Computed values

* orthorhombic CaIn₂Pt (space group Cmcm, orthorhombic): r2SCAN Cv(50 K) 44.8 J/(mol K), Cv(100 K) 78.0 J/(mol K), Cv(200 K) 93.2 J/(mol K), Cv(298 K) 96.8 J/(mol K), Cv(600 K) 99.2 J/(mol K), Cv(1000 K) 99.6 J/(mol K)
* rhombohedral BiCdO₃ (space group R3, rhombohedral): r2SCAN Cv(50 K) 27.0 J/(mol K), Cv(100 K) 56.0 J/(mol K), Cv(200 K) 91.0 J/(mol K), Cv(298 K) 106.0 J/(mol K), Cv(600 K) 119.5 J/(mol K), Cv(1000 K) 122.5 J/(mol K)